DFT results

Ti₅AlSn₃ (P6₃/mcm) was studied in r2SCAN, where its states at the Fermi level equals 0.61 per eV per atom.